Simulation summary

When Ta2ScCaO3N3 (space group R3) is calculated with DFT-HSE06, the magnetic moment per formula unit is 0.00 μB.
When TaZrP2 (space group P63/mmc) is calculated with DFT-r2SCAN, the net moment per formula unit is 0.00 μB.
When rhombohedral LaGaO3 (space group R-3c) is calculated with DFT-r2SCAN, the total spin moment per formula unit is 0.00 μB.
When HfMnHg (space group P4/nmm) is calculated with DFT-r2SCAN, the magnetic moment per formula unit is 0.00 μB.
When MnCdPb2S2Br4 (space group C2/m) is calculated with r²SCAN+U+rVV10, the total spin moment is 0.00 μB per formula unit.
When LiInI (space group I4/mmm) is calculated with r²SCAN+rVV10, the net moment is 0.00 μB/formula unit.
When Cr4NiLiS8 (space group F-43m) is calculated with DFT-r2SCAN, the total spin moment per formula unit is 9.00 μB.
When Fe2CuNaS4 (space group Pmn21) is calculated with DFT-r2SCAN, the net moment is 0.00 μB per formula unit.
We ran DFT-r2SCAN on ZrTiFe (space group Imma) and found that its total spin moment per formula unit is 0.21 μB.
We ran DFT-r2SCAN on NiAg3O6 (space group P2/m) and found that its magnetic moment per formula unit is 2.06 μB.
We ran DFT-PBE on Pd2YO4 (space group I41/a) and found that its magnetic moment is 0.00 μB/formula unit.
When ditin trisulfide (Sn2S3) (space group R-3m) is calculated with r²SCAN+rVV10, the net magnetic moment per formula unit is 0.00 μB.